When monoclinic Al$_{3}$Ru$_{2}$La$_{3}$ in C2/m is calculated with r2SCAN, the n(La 5d) per atom summed over filled states is 2.2, the occupied La 5d band center relative to the Fermi level is -2.10 eV, the n(La 4f) per atom summed over filled states is 0.2, the occupied La 4f band center relative to the Fermi level is -1.38 eV, the n(Ru 4d) per atom summed over filled states is 7.4 and the occupied Ru 4d band center relative to the Fermi level is -2.15 eV.
We ran r2SCAN on hexagonal Ni$_{12}$Yb$_{2}$P$_{7}$ in P$\bar{6}$ and found that its density of states at the Fermi energy is 0.76 per eV per atom.
When orthorhombic InCe$_{3}$S$_{6}$ in P2$_{1}$2$_{1}$2 is calculated with r2SCAN, the N$_{v}$ at 300 K is 1.3e+21 cm^-3, the ΔE to next VB (same spin) is 0.00 eV and the splitting between the highest spin-up and highest spin-down valence states is 0.24 eV.
When nickel at the bismuth position (NiBi) in monoclinic BiAc$_{2}$Rb$_{3}$S$_{6}$ in C2/m is calculated with DD-RSH-CAM, the ε(-2/-1) − E$_{v}$ is 3.87 eV and the E$_{c}$ − ε(-2/-1) is 0.46 eV.
When monoclinic LiNd$_{6}$O$_{13}$B$_{3}$F$_{2}$ in C2/c is calculated with r2SCAN, the principal EFG component V$_{zz}$ at the Li site is -0.199 ×10²¹ V/m², the Li quadrupolar asymmetry parameter η$_{Q}$ is 0.92, the Li quadrupolar coupling magnitude is 0.192 MHz, the highest NQR transition frequency for Li is 0.109 MHz, the principal EFG component V$_{zz}$ at the F site is -1.94 ×10²¹ V/m² and the F quadrupolar asymmetry parameter η$_{Q}$ is 0.12.
We ran SCAN on hexagonal Ga$_{5}$PtLa$_{3}$ in P$\bar{6}$2m and found that its density of states within about 0.2 eV of the Fermi energy is 0.417 states/eV per atom.
We ran r2SCAN on rhombohedral Cu$_{2}$MgCa in R$\bar{3}$m and found that its elastic tensor component C$_{11}$ is 91.2 GPa, its elastic tensor component C$_{12}$ is 55.6 GPa, its elastic tensor component C$_{13}$ is 21.6 GPa, its elastic tensor component C$_{33}$ is 51.8 GPa, its elastic tensor component C$_{44}$ is 17.5 GPa and its elastic tensor component C$_{14}$ is 0.4 GPa.
When tetragonal VZnGe in P4/nmm is calculated with optPBE-vdW, the density of states within about 0.2 eV of the Fermi energy is 0.575 states/eV per atom.
When lead vacancy hopping in tetragonal Pb$_{4}$ZrTi$_{3}$O$_{12}$ (PZT 25/75) in I4mm (ion charge: 2, path: the easiest) is calculated with HSE06 on a learned potential's paths, the activation energy for migration is 2.71 eV.
We ran r2SCAN on tetragonal Fe$_{2}$Cu$_{2}$Sr$_{3}$O$_{5}$Se$_{2}$ in I4/mmm and found that its energy above the convex hull is 0.0 meV per atom, its atomization energy per atom is 4.91 eV/atom and its ρ is 5.82 g/cm³.
We ran r2SCAN on the (001) surface of Ca3Zn4Si4 in Immm (ending in Zn over Si and, on the other side, ending in Ca over Si) and found that its mean surface energy γ is 1.07 J m⁻² and its mean direction-averaged surface stress (tensile positive) is 0.4 N/m.
We ran HSE06 on rhombohedral GaMg$_{3}$Ca$_{2}$ in R$\bar{3}$m and found that its density of states within about 0.4 eV of the Fermi energy is 0.500 states/eV per atom.
We ran HSE06 on orthorhombic K$_{4}$OBrCl in Cmcm and found that its calculated bandgap is 2.20 eV.
When tetragonal VHfO$_{4}$ in I4$_{1}$md ([100] axis strained uniaxially by +1.5%) is calculated with r2SCAN, the net magnetization is 0.17 Bohr magnetons per atom.
When rhombohedral KClF$_{6}$ in R$\bar{3}$m is calculated with PBEsol, the formation energy from the elements is -1.28 eV/atom.
When the (01-12) surface of Pt4B in R-3m (ending in 2 Pt over Pt2B) is calculated with r2SCAN, the work function is 5.51 eV.